Calculated properties

We ran r²SCAN+U on FeNa3O6Pd2 in P-1 and found that its cell volume V is 133.7 Å³ and its number of formula units Z is 1.
When TaNbP2 in P3m1 is calculated with PBE, the cell volume V is 78.24 Å³ and the number of atoms in the cell is 4.